At the r2SCAN+SOC level, LaBi3S6 (P21/m) (remark: The undoped crystal's own electrons and holes change the coefficient by 10 μV/K or more up to 10¹⁸ per cm³ at 900 K, and the second set's often at heavier doping and lower temperature too. Those values hang on the gap, and on giving electrons and holes the same relaxation time. r2SCAN usually makes a gap too narrow. HSE06 gives these bands a gap of 1.32 eV) shows a undoped carriers of each sign (600 K) of 9.2e+15 per cm³ and a undoped carriers of each sign (900 K) of 4.6e+17 per cm³.
According to r2SCAN+SOC, Ca3AsBr3 (Pm-3m) has a undoped carriers of each sign (900 K) of 7.1e+14 per cm³.
According to r2SCAN+SOC, Sr5Mo2N7 (P-1) (remark: The undoped crystal's own electrons and holes change the coefficient by 10 μV/K or more up to 10¹⁸ per cm³ at 900 K, and the second set's often at heavier doping and lower temperature too. Those values hang on the gap, and on giving electrons and holes the same relaxation time. r2SCAN usually makes a gap too narrow. HSE06 gives these bands a gap of 2.09 eV; The holes are so heavy that they may hop rather than move in bands, which the calculation assumes) has a undoped carriers of each sign (900 K) of 1e+17 per cm³.
At the HSE06+SOC level, Sr2CaP4 (Fdd2) shows a undoped carriers of each sign (900 K) of 2.9e+16 per cm³.
According to HSE06+SOC, Mg2ZnN2 (I4/mmm) has a undoped carriers of each sign (900 K) of 8.7e+16 per cm³.
At the r2SCAN+SOC level, ThSiS (I4/mmm) (remark: The undoped crystal's own electrons and holes change the coefficient by 10 μV/K or more up to 10²¹ per cm³ at 300 K, up to 10²¹ at 600 K and up to 10²¹ at 900 K, and the second set's often at heavier doping and lower temperature too. Those values hang on the overlap, and on giving electrons and holes the same relaxation time. r2SCAN can close a real gap. HSE06 gives these bands no gap) shows a undoped carriers of each sign (300 K) of 3.9e+20 per cm³, a undoped carriers of each sign (600 K) of 4.7e+20 per cm³ and a undoped carriers of each sign (900 K) of 5.9e+20 per cm³.
At the HSE06+SOC level, WS2 (P-6m2) shows a undoped carriers of each sign (900 K) of 5.9e+15 per cm³.
According to HSE06+SOC, InAlSe2 (I4/mcm) has a undoped carriers of each sign (300 K) of 1.1e+20 per cm³, a undoped carriers of each sign (600 K) of 1.2e+20 per cm³ and a undoped carriers of each sign (900 K) of 1.4e+20 per cm³.
At the r2SCAN+SOC level, NbAs (I41md) (remark: The undoped crystal's own electrons and holes change the coefficient by 10 μV/K or more up to 10²⁰ per cm³ at 300 K, up to 10²⁰ at 600 K and up to 10²¹ at 900 K, and the second set's often at heavier doping and lower temperature too. Those values, of which some even have their sign reversed, hang on the overlap, and on giving electrons and holes the same relaxation time. r2SCAN can close a real gap. HSE06 gives these bands no gap) shows a undoped carriers of each sign (300 K) of 4.4e+19 per cm³, a undoped carriers of each sign (600 K) of 1.4e+20 per cm³ and a undoped carriers of each sign (900 K) of 3e+20 per cm³.
According to HSE06+SOC, Cu2HgSiSe2S2 (Fmm2) has a undoped carriers of each sign (900 K) of 1.8e+16 per cm³.
According to r2SCAN+SOC, monoclinic Ag3VO4 (remark: The undoped crystal's own electrons and holes change the coefficient by 10 μV/K or more up to 10¹⁸ per cm³ at 900 K, and the second set's often at heavier doping and lower temperature too. Those values hang on the gap, and on giving electrons and holes the same relaxation time. r2SCAN usually makes a gap too narrow. HSE06 gives these bands a gap of 2.03 eV) has a undoped carriers of each sign (600 K) of 4.5e+15 per cm³ and a undoped carriers of each sign (900 K) of 3.4e+17 per cm³.
According to HSE06+SOC, Nb2FePtSn2 (I-42d) has a undoped carriers of each sign (600 K) of 5e+15 per cm³ and a undoped carriers of each sign (900 K) of 3.4e+17 per cm³.
According to r2SCAN+SOC, In2Te5 (I4/m) (remark: The undoped crystal's own electrons and holes change the coefficient by 10 μV/K or more up to 10¹⁸ per cm³ at 900 K, and the second set's often at heavier doping and lower temperature too. Those values hang on the gap, and on giving electrons and holes the same relaxation time. r2SCAN usually makes a gap too narrow. HSE06 gives these bands a gap of 1.45 eV) has a undoped carriers of each sign (600 K) of 1.7e+15 per cm³ and a undoped carriers of each sign (900 K) of 1.6e+17 per cm³.
At the r2SCAN+SOC level, TmNiSb (F-43m) (remark: The undoped crystal's own electrons and holes change the coefficient by 10 μV/K or more up to 10¹⁹ per cm³ at 600 K and up to 10²⁰ at 900 K, and the second set's often at heavier doping and lower temperature too. Those values hang on the gap, and on giving electrons and holes the same relaxation time. In the DFT code and without spin-orbit coupling, HSE06 gives these bands a gap of 0.41 eV) shows a undoped carriers of each sign (300 K) of 4.5e+16 per cm³, a undoped carriers of each sign (600 K) of 3.9e+18 per cm³ and a undoped carriers of each sign (900 K) of 2.2e+19 per cm³.
According to HSE06+SOC, HgCd3Se4 (P-43m) has a undoped carriers of each sign (600 K) of 1.4e+15 per cm³ and a undoped carriers of each sign (900 K) of 5.8e+16 per cm³.
At the HSE06+SOC level, YAuSn (P63mc) shows a undoped carriers of each sign (300 K) of 2.1e+20 per cm³, a undoped carriers of each sign (600 K) of 2.4e+20 per cm³ and a undoped carriers of each sign (900 K) of 2.8e+20 per cm³.
According to r2SCAN+SOC, BiAsSe3 (P21/m) (remark: The undoped crystal's own electrons and holes change the coefficient by 10 μV/K or more up to 10¹⁸ per cm³ at 300 K, up to 10¹⁹ at 600 K and up to 10²⁰ at 900 K, and the second set's often at heavier doping and lower temperature too. Those values hang on the gap, and on giving electrons and holes the same relaxation time. r2SCAN usually makes a gap too narrow. HSE06 gives these bands a gap of 0.30 eV) has a undoped carriers of each sign (300 K) of 4.3e+17 per cm³, a undoped carriers of each sign (600 K) of 7.9e+18 per cm³ and a undoped carriers of each sign (900 K) of 3.2e+19 per cm³.
According to HSE06+SOC, La2Zn6Ge3 (P-62m) has a undoped carriers of each sign (300 K) of 2.7e+20 per cm³, a undoped carriers of each sign (600 K) of 3e+20 per cm³ and a undoped carriers of each sign (900 K) of 3.6e+20 per cm³.
According to r2SCAN+SOC, La2H5 (I41/amd) (remark: The undoped crystal's own electrons and holes change the coefficient by 10 μV/K or more up to 10²¹ per cm³ at 300 K, up to 10²¹ at 600 K and up to 10²¹ at 900 K, and the second set's often at heavier doping and lower temperature too. Those values, of which some even have their sign reversed, hang on the overlap, and on giving electrons and holes the same relaxation time. r2SCAN can close a real gap. HSE06 gives these bands no gap) has a undoped carriers of each sign (300 K) of 1.2e+21 per cm³, a undoped carriers of each sign (600 K) of 1.3e+21 per cm³ and a undoped carriers of each sign (900 K) of 1.4e+21 per cm³.
According to HSE06+SOC, Ta2Rh2GaSb (I-42d) has a undoped carriers of each sign (600 K) of 3.3e+14 per cm³ and a undoped carriers of each sign (900 K) of 6e+16 per cm³.
At the r2SCAN+SOC level, Ag2VO2(PO4) (C2/m) (remark: The holes are so heavy that they may hop rather than move in bands, which the calculation assumes) shows a undoped carriers of each sign (900 K) of 9.5e+15 per cm³.
According to r2SCAN+SOC, MgZrN2 (R-3m) has a undoped carriers of each sign (900 K) of 2.7e+16 per cm³.
According to HSE06+SOC, Ca3SnTe4 (P4/mmm) has a undoped carriers of each sign (600 K) of 6.3e+15 per cm³ and a undoped carriers of each sign (900 K) of 1.9e+17 per cm³.
At the r2SCAN+SOC level, spinel MgSc2Se4 (Fd-3m) shows a undoped carriers of each sign (900 K) of 1.5e+16 per cm³.
According to HSE06+SOC, TlBSe3 (Cc) has a undoped carriers of each sign (900 K) of 5.5e+15 per cm³.
At the r2SCAN+SOC level, CaP7 (P21/c) (remark: The undoped crystal's own electrons and holes change the coefficient by 10 μV/K or more up to 10¹⁸ per cm³ at 900 K, and the second set's often at heavier doping and lower temperature too. Those values hang on the gap, and on giving electrons and holes the same relaxation time. r2SCAN usually makes a gap too narrow. HSE06 gives these bands a gap of 1.62 eV) shows a undoped carriers of each sign (600 K) of 1.5e+15 per cm³ and a undoped carriers of each sign (900 K) of 1.5e+17 per cm³.
According to r2SCAN+SOC, pyrite-type OsS2 (remark: The undoped crystal's own electrons and holes change the coefficient by 10 μV/K or more up to 10²⁰ per cm³ at 300 K, up to 10²¹ at 600 K and up to 10²¹ at 900 K, and the second set's often at heavier doping and lower temperature too. Those values, of which some even have their sign reversed, hang on the gap, and on giving electrons and holes the same relaxation time. r2SCAN usually makes a gap too narrow. HSE06 gives these bands a gap of 0.67 eV) has a undoped carriers of each sign (300 K) of 5.3e+18 per cm³, a undoped carriers of each sign (600 K) of 3.1e+19 per cm³ and a undoped carriers of each sign (900 K) of 7.3e+19 per cm³.
At the HSE06+SOC level, ZrPdSi (Pnma) shows a undoped carriers of each sign (300 K) of 1.2e+20 per cm³, a undoped carriers of each sign (600 K) of 1.7e+20 per cm³ and a undoped carriers of each sign (900 K) of 2.6e+20 per cm³.
According to r2SCAN+SOC, Ta2NiRuSn2 (I-42d) (remark: The undoped crystal's own electrons and holes change the coefficient by 10 μV/K or more up to 10¹⁹ per cm³ at 600 K and up to 10²⁰ at 900 K, and the second set's often at heavier doping and lower temperature too. Those values, of which some even have their sign reversed, hang on the gap, and on giving electrons and holes the same relaxation time. HSE06 gives these bands a gap of 0.64 eV) has a undoped carriers of each sign (300 K) of 5.7e+15 per cm³, a undoped carriers of each sign (600 K) of 1.1e+18 per cm³ and a undoped carriers of each sign (900 K) of 1.1e+19 per cm³.
At the HSE06+SOC level, K2Cu2ThS4 (C2/m) shows a undoped carriers of each sign (900 K) of 1.1e+15 per cm³.
At the r2SCAN+SOC level, BiAs3S6 (P21/m) (remark: The undoped crystal's own electrons and holes change the coefficient by 10 μV/K or more up to 10¹⁹ per cm³ at 900 K, and the second set's often at heavier doping and lower temperature too. Those values hang on the gap, and on giving electrons and holes the same relaxation time. r2SCAN usually makes a gap too narrow. HSE06 gives these bands a gap of 1.26 eV) shows a undoped carriers of each sign (600 K) of 2.6e+16 per cm³ and a undoped carriers of each sign (900 K) of 8.9e+17 per cm³.
At the r2SCAN+SOC level, Ga4SbAs3 (P-43m) (remark: The undoped crystal's own electrons and holes change the coefficient by 10 μV/K or more up to 10¹⁸ per cm³ at 600 K and up to 10¹⁹ at 900 K, and the second set's often at heavier doping and lower temperature too. Those values, of which some even have their sign reversed, hang on the gap, and on giving electrons and holes the same relaxation time. r2SCAN usually makes a gap too narrow. HSE06 gives these bands a gap of 0.69 eV) shows a undoped carriers of each sign (300 K) of 1.8e+15 per cm³, a undoped carriers of each sign (600 K) of 1.7e+17 per cm³ and a undoped carriers of each sign (900 K) of 1.2e+18 per cm³.